Calculated properties

Formula	Symmetry	Functional	Conventional cell volume (Z = 1) [Å³]	Volume per atom [Å³]
lithium phosphate	P-43m	PET-OMAD-S (machine-learned potential)	122.2	15.28